Simulation summary

Calculations on KAu3S2 in No. 164 with a fit to the RPA's screening (on r2SCAN's bands) yield a screening parameter μ of 1.20 Å⁻¹.